DFT results

Q: What does r²SCANh give for tetragonal Be₁₃C₅N₂ (P4/mmm)?
A: The total spin moment is 0.00 μB per formula unit.

Task: estimate the r²SCAN+U result for Hf2V2O9 (Cmce).
Answer: total spin moment 0.00 μB per formula unit

Q: What does r²SCAN+rVV10 give for orthorhombic Nb₃P₂ (Pnma)?
A: The total spin moment is 0.00 μB per formula unit.

Q: What does r²SCAN give for monoclinic Co₂Ra₃O₇ (P2/c)?
A: The total spin moment is 0.00 μB per formula unit.

Task: estimate the HSE06+D3 result for tetragonal WCsOF₅ (I4mm).
Answer: total spin moment 0.00 μB per formula unit

Task: estimate the GGA-PBE result for ZrPdSi (Pnma).
Answer: total spin moment 0.00 μB per formula unit

Task: estimate the r²SCAN+SOC result for cubic Cr₃Ge (Fm3̄m) (remark: another spin order may be lower).
Answer: total spin moment 2.00 μB per formula unit

Task: estimate the r²SCAN result for tetragonal Ni₃PtIr₃Fe (P4̄m2) (remark: another spin order may be lower).
Answer: total spin moment 4.70 μB per formula unit

Task: estimate the r²SCAN result for tetragonal TaHf₂N₄ (I4/mmm).
Answer: total spin moment 0.00 μB per formula unit

Q: What does r²SCAN give for CsSmZnTe3 (Cmcm) (remark: 4f moments left out)?
A: The total spin moment is 0.00 μB per formula unit.

Q: What does HSE give for orthorhombic BaB₄S₇ (Pmn2₁)?
A: The total spin moment is 0.00 μB per formula unit.

Task: estimate the r²SCAN result for monoclinic magnesium metasilicate (MgSiO₃) (C2/m).
Answer: total spin moment 0.00 μB per formula unit